{"compound": "cubic perovskite barium zirconate", "method": "PW91", "unit cell volume [Å³]": 75.89, "number of formula units Z": 1}
{"compound": "HfPt₃S₈ (hafnium platinum sulfide)", "space_group": "P3̄m1", "method": "rVV10", "cell volume (12 atoms) [Å³]": 241.3, "volume per atom [Å³]": 20.10}
{"compound": "MnPd2PtO6", "space_group": "Cmmm", "method": "PET-OMat-S (machine-learned potential)", "conventional cell volume [Å³]": 232.6, "number of atoms in the cell": 20}
{"compound": "lithium tetrafluoroaluminate (LiAlF₄)", "space_group": "Cmmm", "method": "GGA-PBEsol", "cell volume [Å³]": 119.7, "number of atoms in the cell": 12}
{"compound": "RbBaIrH₆ (rubidium barium iridium hydride)", "space_group": "F4̄3m", "method": "GGA-PBEsol", "volume of the conventional unit cell [Å³]": 526.0, "number of formula units Z": 4, "volume per atom [Å³]": 14.61}
{"compound": "iridium monosilicide (IrSi)", "space_group": "P2₁/c", "method": "PET-OMat-S (machine-learned potential)", "volume of the conventional unit cell [Å³]": 113.0, "number of formula units Z": 4, "volume per atom [Å³]": 14.13}
{"compound": "TaNb3Ni2", "space_group": "Amm2", "method": "r²SCAN", "cell volume V [Å³]": 184.6, "number of formula units Z": 2}
{"compound": "Co-Rh-Ni compound Co₇RhNi₂", "space_group": "P3m1", "method": "GGA-PBEsol", "cell volume V (10 atoms) [Å³]": 108.1}
{"compound": "CuAs (copper arsenide)", "space_group": "P6₃/mmc", "method": "r²SCAN", "volume of the conventional unit cell (Z = 2) [Å³]": 63.12}
{"compound": "CaBe₂N₂ (calcium beryllium nitride)", "space_group": "I4/mcm", "method": "r2SCAN+rVV10", "volume of the conventional unit cell (Z = 4) [Å³]": 207.6}
{"compound": "Tl₃TaSe₂S₂", "space_group": "Fmm2", "method": "r2SCAN+rVV10", "volume of the unit cell [Å³]": 940.8, "number of atoms in the cell": 32}
{"compound": "4H-silicon", "space_group": "P6₃/mmc", "method": "DFT-LDA", "cell volume [Å³]": 156.4, "number of atoms in the cell": 8, "volume per atom [Å³]": 19.55}